crystal	symmetry	method	remark	onset of direct absorption at 1 per μm [eV]	calculated onset above band gap [eV]	onset of direct absorption at 10 per μm [eV]	direct absorption at 589 nm [per μm]	efficiency of an ideal solar cell 0.5 μm thick by direct absorption [%]
K2IF7	C2/c	r2SCAN shifted to the HSE06 gap	-	5.03	0.06	5.06	0.00	0.0
RbNa3Be4Cl12	R32	r2SCAN+rVV10 shifted to the HSE06 gap	-	7.33	0.41	7.81	0.00	0.0
TlEuI3	Cmcm	r2SCAN+rVV10 shifted to the HSE06 gap	-	2.99	0.10	3.79	0.00	4.6
NaEu(SeO4)2	P-1	r2SCAN shifted to the HSE06 gap	-	2.96	0.03	3.01	0.00	5.0
Ba2HfO4	I4/mmm	r2SCAN shifted to the HSE06 gap	-	5.26	0.40	6.00	0.00	0.0
LiMgInCl6	P-31c	r2SCAN shifted to the HSE06 gap	-	5.07	0.05	5.33	0.00	0.0
Sr6Bi2Al12O27	R3	r2SCAN shifted to the HSE06 gap	-	5.25	0.49	5.39	0.00	0.0
KPuSnF6	P3	r2SCAN shifted to the HSE06 gap	-	3.65	0.04	7.43	0.00	0.2
KNdCdCl6	P-31c	r2SCAN+rVV10 shifted to the HSE06 gap	4f levels left out	5.75	0.02	6.10	0.00	0.0
weberite-type Ag2MgInF7	-	r2SCAN shifted to the HSE06 gap	-	4.35	0.91	6.90	0.00	0.2
SrCa5Se6	C2/m	r2SCAN+rVV10 shifted to the HSE06 gap	-	3.86	0.88	3.99	0.00	0.1
Rb3NpO4(OH)2·H2O	P21/c	r2SCAN shifted to the HSE06 gap with spin–orbit coupling	-	3.85	0.47	4.82	0.00	0.3
LiRaCuF6	P312	r2SCAN shifted to the HSE06 gap	-	4.14	0.06	4.62	0.00	0.0
Ba2B2O5	P21/c	r2SCAN shifted to the HSE06 gap	-	6.33	0.64	6.80	0.00	0.0
Na2CdPt2O6	C2/m	r2SCAN shifted to the HSE06 gap	-	3.41	0.27	3.57	0.00	1.5
C11H9Cl2NO2	P-1	r2SCAN+rVV10 shifted to the HSE06 gap	-	3.85	0.00	3.89	0.00	0.2
fresnoite-type Rb2V3O8	-	r2SCAN+U shifted to the HSE06 gap	-	3.10	0.06	3.17	0.00	3.6
Rb2Si2S5	C2/c	r2SCAN+rVV10 shifted to the HSE06 gap	-	4.64	0.26	5.03	0.00	0.0
MgCo3(P2O7)2	P21/c	r2SCAN+U shifted to the HSE06 gap	-	4.91	0.55	7.03	0.00	0.0
α-Na2UO4	-	r2SCAN shifted to the HSE06 gap with spin–orbit coupling	-	3.68	0.11	4.52	0.00	0.6
Na3NbO4	C2/m	r2SCAN shifted to the HSE06 gap	-	5.71	0.09	5.82	0.00	0.0
KSr2RuO5	Immm	r2SCAN shifted to the HSE06 gap	-	2.86	0.19	2.92	0.00	5.8
C20H24N2O6	P-1	r2SCAN+rVV10 shifted to the HSE06 gap	-	3.65	0.06	3.70	0.00	0.7
β-HfNBr	R-3m	r2SCAN+rVV10 shifted to the HSE06 gap	-	4.20	1.41	4.46	0.00	0.2
K2(N3)I	P4/mbm	r2SCAN shifted to the HSE06 gap with spin–orbit coupling	-	5.13	0.17	5.73	0.00	0.0
PbGa2Br8	C2/m	r2SCAN+rVV10 shifted to the HSE06 gap	-	4.39	0.25	4.68	0.00	0.0
Ra3HgGe2O8	P-3m1	r2SCAN shifted to the HSE06 gap	-	3.52	0.28	4.15	0.00	1.0
CsNaV2Cl8	R-3	r2SCAN+U+rVV10 shifted to the HSE06 gap	-	3.59	0.05	3.69	0.00	0.9
C2H5NO	R3c	r2SCAN+rVV10 shifted to the HSE06 gap	-	6.91	0.30	7.00	0.00	0.0
C6H18SSi2	C2/c	r2SCAN+rVV10 shifted to the HSE06 gap	-	6.01	0.14	7.29	0.00	0.0
C20H14O2	P-1	r2SCAN+rVV10 shifted to the HSE06 gap	-	3.75	0.17	4.24	0.00	0.5
C13H17NO	P21	r2SCAN+rVV10 shifted to the HSE06 gap	-	4.97	0.12	5.03	0.00	0.0